| compound | symmetry | theory | formation energy per atom [eV/atom] |
|---|---|---|---|
| Cu5VO10As | P21/c | r2SCAN+U | -1.3 |
| ScHf2N | P63/mmc | MACE-MPA-0 (machine-learned potential) | -0.9 |
| HoPSeS3 | P-1 | r2SCAN+rVV10 | -1.2 |
| BiGaZrO5 | Cc | r2SCAN+rVV10 | -2.5 |
| GaZnPS | P3m1 | r²SCAN | -0.7 |
| ZnCdBa2O2Te2 | P3m1 | r2SCAN+rVV10 | -1.8 |
| In5P4Sb | I-4m2 | BEEF-vdW | -0.2 |
| Y2CrZnAs2O2 | P-4m2 | r²SCAN | -2.0 |
| Hf3N4 | R-3m | r²SCAN | -1.8 |
| Ac3RuO9B | P63 | r²SCAN | -2.8 |
| C9H3Cl2NO2S | C2/c | r2SCAN+rVV10 | -0.1 |
| RhCu2RbCl8 | P-3 | r2SCAN+rVV10 | -1.0 |
| GaNiPdSc | F-43m | MACE-MPA-0 (machine-learned potential) | -0.7 |
| Ga2Au3 | P-3m1 | GGA-PBEsol | -0.2 |
| Cr3RhS6 | R-3 | r²SCAN | -0.9 |
| Hf3Sr4O10 | I4/mmm | r²SCAN | -3.5 |